Calculated properties

Calculations on the calcium molybdenum nitride Ca₃MoN₄ [No. 62] with r2SCAN yield a unit cell volume of 459.8 Å³, a number of formula units Z of 4 and a volume per atom of 14.37 Å³.